Task: estimate the DFT-r2SCAN result for TaTiHf<sub>4</sub>Nb<sub>2</sub>Si<sub>8</sub> (No. 65).
Answer: cell volume V (32 atoms) 523.0 Å³ and volume per atom 16.34 Å³

Task: estimate the DFT-r2SCAN result for Nb<sub>3</sub>SiN (No. 63).
Answer: unit cell volume (20 atoms) 281.8 Å³ and volume per atom 14.09 Å³

Q: What does DFT-r2SCAN give for LuNiSi3 (Cmmm)?
A: The volume of the unit cell (Z = 4) is 312.4 Å³.

Task: estimate the DFT-PBEsol result for Ta<sub>4</sub>NbSe<sub>4</sub> (No. 87).
Answer: cell volume V 326.2 Å³ and number of formula units Z 2

Q: What does PET-MAD-S 1.6 (machine-learned potential) give for ScAl4InN6 (C2/m)?
A: The unit cell volume is 228.8 Å³ and the number of formula units Z is 2.

Q: What does DFT-HSE06 give for LaPdMgGa<sub>2</sub> (No. 22)?
A: The unit cell volume is 418.3 Å³, the number of formula units Z is 4 and the volume per atom is 20.91 Å³.

Q: What does DFT-PBE give for TaMnP (No. 62)?
A: The cell volume is 155.8 Å³ and the number of atoms in the cell is 12.

Task: estimate the r2SCAN+rVV10 result for IrH<sub>2</sub>F<sub>6</sub> (No. 14).
Answer: unit-cell volume 192.2 Å³, number of formula units Z 2 and volume per atom 10.68 Å³

Task: estimate the DFT-r2SCAN result for CsY<sub>2</sub>CuS<sub>4</sub> (No. 63).
Answer: unit-cell volume (32 atoms) 777.9 Å³

Task: estimate the PET-OMat-S (machine-learned potential) result for Co6Pd (C2/m).
Answer: unit cell volume 162.1 Å³ and number of formula units Z 2

Task: estimate the DFT-r2SCAN result for LaY2Sc2 (P4/mbm).
Answer: cell volume 311.0 Å³ and number of atoms in the cell 10

Q: What does r2SCAN+U+rVV10 give for Mn<sub>3</sub>O<sub>2</sub>(TeO<sub>3</sub>)<sub>2</sub> (No. 12)?
A: The unit cell volume (Z = 2) is 371.3 Å³.

Task: estimate the PET-OMat-S+D3(BJ) (machine-learned potential) result for Bi2Ir (#14).
Answer: unit cell volume (12 atoms) 297.5 Å³

Q: What does HSE06+D3 give for PSe<sub>2</sub> (No. 5)?
A: The volume of the unit cell is 662.9 Å³ and the number of formula units Z is 8.

Task: estimate the r2SCAN+U result for nickel diselenite (NiSe<sub>2</sub>O<sub>5</sub>) (No. 60).
Answer: cell volume V (32 atoms) 420.8 Å³

Task: estimate the optB86b-vdW result for alpha-manganese sulfate.
Answer: unit cell volume 288.0 Å³ and number of atoms in the cell 24

Task: estimate the r2SCAN+U result for Mn2F5 (C2/m).
Answer: volume of the conventional unit cell 415.0 Å³ and number of formula units Z 4

Task: estimate the r2SCAN0 result for α-cesium antimony chloride (No. 150).
Answer: cell volume V (14 atoms) 473.6 Å³ and volume per atom 33.83 Å³

Task: estimate the PET-OMat-S (machine-learned potential) result for WCoNi<sub>2</sub>Si<sub>5</sub> (No. 44).
Answer: unit cell volume 246.0 Å³ and number of formula units Z 2

Q: What does MS-PBEl give for In4P3Sb (Pmm2)?
A: The conventional cell volume is 226.3 Å³ and the number of atoms in the cell is 8.

Q: What does r2SCAN+rVV10 give for RuV<sub>2</sub>O<sub>7</sub> (No. 52)?
A: The conventional cell volume is 409.2 Å³, the number of atoms in the cell is 40 and the volume per atom is 10.23 Å³.

Task: estimate the DFT-PBEsol result for CaNbB<sub>4</sub> (No. 191).
Answer: volume of the conventional unit cell 61.59 Å³ and number of atoms in the cell 6

Task: estimate the DFT-r2SCAN result for RuSb (No. 62).
Answer: unit cell volume 148.0 Å³, number of formula units Z 4 and volume per atom 18.50 Å³

Q: What does PET-OMat-S (machine-learned potential) give for MoRu<sub>3</sub>Ge<sub>4</sub> (No. 146)?
A: The cell volume V (hexagonal axes) is 358.6 Å³, the number of atoms in the cell is 24 and the volume per atom is 14.94 Å³.

Task: estimate the PET-OMat-S (machine-learned potential) result for Cd<sub>2</sub>ZnS<sub>2</sub>Te (No. 156).
Answer: volume of the conventional unit cell (Z = 1) 163.6 Å³

Q: What does DFT-r2SCAN give for ThUCu4Si4 (P4/mmm)?
A: The unit cell volume (Z = 1) is 162.5 Å³.

Q: What does DFT-r2SCAN give for Cd<sub>4</sub>STe<sub>3</sub> (No. 38)?
A: The unit-cell volume is 521.4 Å³ and the number of formula units Z is 2.

Task: estimate the DFT-r2SCAN result for Mn2SnGe (P21).
Answer: unit cell volume 135.2 Å³, number of formula units Z 2 and volume per atom 16.90 Å³

Q: What does DFT-r2SCAN give for CuNiCo<sub>4</sub> (No. 216)?
A: The cell volume V is 277.2 Å³ and the number of formula units Z is 4.

Task: estimate the PET-OMat-S+D3(BJ) (machine-learned potential) result for C<sub>10</sub>H<sub>8</sub>I<sub>2</sub>N<sub>2</sub>Pt (No. 15) (remark: doubtful: it relaxed to a cell whose proportions differ from the given one's by over 8%).
Answer: cell volume V (Z = 4) 1136 Å³ and volume per atom 12.35 Å³

Q: What does MACE-MPA-0 (machine-learned potential) give for Zn<sub>8</sub>S<sub>7</sub>Se (No. 156)?
A: The unit cell volume is 330.3 Å³ and the number of formula units Z is 1.

Q: What does AM05 give for 1T-hafnium ditelluride (No. 164)?
A: The unit-cell volume (Z = 1) is 89.64 Å³ and the volume per atom is 29.88 Å³.